DFT results

## IrRu5V2 (Cm)
r2SCAN results
unscreened plasma energy of free electrons: 4.67 eV
least unscreened plasma energy over polarisations: 4.44 eV
lowest plasmon: 10.83 eV
sunlight absorbed by an opaque piece: 31 %
daylight through a 10 nm film: 7 %
width of hyperbolic range: 0.00 eV

## IrRh6Ti (Fm-3m)
r2SCAN results
unscreened plasma energy of free electrons: 7.32 eV
lowest plasmon: 9.33 eV
plasmonic quality −ε1/ε2 at 633 nm: 0.79
sunlight absorbed by an opaque piece: 23 %
daylight through a 10 nm film: 11 %
mean interband ε2 from 800 to 2500 nm: 76

## RhNiCa2Si2 (P-4m2)
r2SCAN results
unscreened plasma energy of free electrons: 3.92 eV
least unscreened plasma energy over polarisations: 3.10 eV
lowest plasmon: 14.67 eV
plasmonic quality −ε1/ε2 at 633 nm: 0.09
sunlight absorbed by an opaque piece: 46 %
daylight through a 10 nm film: 34 %

## Zr6GeP2 (P-62m)
r2SCAN results
unscreened plasma energy of free electrons: 2.01 eV
lowest plasmon: 18.12 eV
plasmonic quality −ε1/ε2 at 633 nm: 0.21
sunlight absorbed by an opaque piece: 43 %
daylight through a 10 nm film: 22 %
width of hyperbolic range: 0.00 eV

## Hf4MoZn3 (P4/mmm)
r2SCAN results
unscreened plasma energy of free electrons: 3.52 eV
least unscreened plasma energy over polarisations: 2.54 eV
lowest plasmon: 16.39 eV
sunlight absorbed by an opaque piece: 45 %
daylight through a 10 nm film: 22 %
width of hyperbolic range: 0.00 eV

## BiInBa2P (P21/m)
r2SCAN+rVV10 results
unscreened plasma energy of free electrons: 1.99 eV
least unscreened plasma energy over polarisations: 0.60 eV
lowest plasmon: 10.43 eV
sunlight absorbed by an opaque piece: 66 %
daylight through a 10 nm film: 45 %
width of hyperbolic range: 0.19 eV

## Ni5Fe3 (Cmmm)
r2SCAN results
unscreened plasma energy of free electrons: 6.58 eV
least unscreened plasma energy over polarisations: 6.51 eV
lowest plasmon: 11.64 eV
plasmonic quality −ε1/ε2 at 633 nm: 0.25
sunlight absorbed by an opaque piece: 33 %
daylight through a 10 nm film: 17 %

## Ni2CaP2 (P4/nmm)
r2SCAN results
unscreened plasma energy of free electrons: 4.22 eV
least unscreened plasma energy over polarisations: 3.22 eV
lowest plasmon: 18.21 eV
plasmonic quality −ε1/ε2 at 633 nm: 0.43
sunlight absorbed by an opaque piece: 42 %
daylight through a 10 nm film: 44 %

## Sn4IrRhCa2 (Amm2)
r2SCAN results
unscreened plasma energy of free electrons: 4.02 eV
least unscreened plasma energy over polarisations: 3.45 eV
lowest plasmon: 14.86 eV
sunlight absorbed by an opaque piece: 47 %
daylight through a 10 nm film: 32 %
width of hyperbolic range: 0.00 eV

## Ni3As (I-4)
r2SCAN results
unscreened plasma energy of free electrons: 2.48 eV
least unscreened plasma energy over polarisations: 1.99 eV
lowest plasmon: 20.08 eV
plasmonic quality −ε1/ε2 at 633 nm: 0.16
sunlight absorbed by an opaque piece: 42 %
daylight through a 10 nm film: 27 %

## IrNi (P4/mmm)
r2SCAN results
unscreened plasma energy of free electrons: 6.08 eV
least unscreened plasma energy over polarisations: 4.85 eV
lowest plasmon: 23.50 eV
plasmonic quality −ε1/ε2 at 633 nm: 0.94
sunlight absorbed by an opaque piece: 21 %
daylight through a 10 nm film: 13 %

## Al4Ga3ZnBa2 (P-4m2)
r2SCAN results
unscreened plasma energy of free electrons: 3.62 eV
least unscreened plasma energy over polarisations: 1.73 eV
lowest plasmon: 11.99 eV
sunlight absorbed by an opaque piece: 41 %
daylight through a 10 nm film: 15 %
width of hyperbolic range: 0.00 eV

## Co2Mn4GeSi (P-4m2)
r2SCAN results
unscreened plasma energy of free electrons: 2.27 eV
lowest plasmon: 18.62 eV
sunlight absorbed by an opaque piece: 44 %
daylight through a 10 nm film: 17 %
width of hyperbolic range: 0.00 eV
mean interband ε2 from 800 to 2500 nm: 32

## NiMoNb6 (I4/mmm)
r2SCAN results
unscreened plasma energy of free electrons: 4.79 eV
least unscreened plasma energy over polarisations: 3.96 eV
lowest plasmon: 11.82 eV
plasmonic quality −ε1/ε2 at 633 nm: 0.40
sunlight absorbed by an opaque piece: 30 %
daylight through a 10 nm film: 15 %

## Zn3Au9Ba (C2/m)
r2SCAN results
unscreened plasma energy of free electrons: 5.21 eV
least unscreened plasma energy over polarisations: 4.93 eV
plasmonic quality −ε1/ε2 at 633 nm: 1.1
sunlight absorbed by an opaque piece: 28 %
daylight through a 10 nm film: 30 %
width of hyperbolic range: 0.00 eV

## InPt6Sb (P4/mmm)
r2SCAN results
unscreened plasma energy of free electrons: 2.36 eV
least unscreened plasma energy over polarisations: 2.30 eV
lowest plasmon: 22.35 eV
sunlight absorbed by an opaque piece: 41 %
daylight through a 10 nm film: 11 %
width of hyperbolic range: 0.00 eV

## SnPdSc (P-62m)
r2SCAN results
unscreened plasma energy of free electrons: 2.93 eV
least unscreened plasma energy over polarisations: 1.25 eV
lowest plasmon: 13.37 eV
sunlight absorbed by an opaque piece: 45 %
daylight through a 10 nm film: 19 %
width of hyperbolic range: 0.16 eV

## AlFeMnTa (F-43m)
r2SCAN results
unscreened plasma energy of free electrons: 3.28 eV
lowest plasmon: 18.97 eV
sunlight absorbed by an opaque piece: 47 %
daylight through a 10 nm film: 25 %
mean interband ε2 from 800 to 2500 nm: 35

## Pd4MgP2 (Cmmm)
r2SCAN results
unscreened plasma energy of free electrons: 3.92 eV
least unscreened plasma energy over polarisations: 3.38 eV
lowest plasmon: 15.90 eV
plasmonic quality −ε1/ε2 at 633 nm: 0.37
sunlight absorbed by an opaque piece: 41 %
daylight through a 10 nm film: 33 %

## BiMg (C2/m)
r2SCAN+rVV10 results
unscreened plasma energy of free electrons: 6.47 eV
least unscreened plasma energy over polarisations: 2.26 eV
lowest plasmon: 14.44 eV
plasmonic quality −ε1/ε2 at 633 nm: 0.16
sunlight absorbed by an opaque piece: 40 %

## Rh6MgP4 (P-6m2)
r2SCAN results
unscreened plasma energy of free electrons: 2.69 eV
sunlight absorbed by an opaque piece: 49 %
daylight through a 10 nm film: 26 %
mean interband ε2 from 800 to 2500 nm: 28

## NaCl-type YSe
r2SCAN results
unscreened plasma energy of free electrons: 6.46 eV
lowest plasmon: 2.79 eV
width of clear window above plasmon: 0.00 eV
plasmonic quality −ε1/ε2 at 633 nm: 2.8
sunlight absorbed by an opaque piece: 28 %
daylight through a 10 nm film: 79 %

## BaPdPt (Imma)
r2SCAN results
unscreened plasma energy of free electrons: 2.11 eV
least unscreened plasma energy over polarisations: 1.74 eV
lowest plasmon: 11.10 eV
sunlight absorbed by an opaque piece: 49 %
daylight through a 10 nm film: 21 %
width of hyperbolic range: 0.00 eV

## ordered Sc3Ga0.5Al0.5 (P4/mmm)
r2SCAN results
unscreened plasma energy of free electrons: 2.84 eV
lowest plasmon: 13.52 eV
plasmonic quality −ε1/ε2 at 633 nm: 0.34
sunlight absorbed by an opaque piece: 43 %
daylight through a 10 nm film: 35 %
width of hyperbolic range: 0.00 eV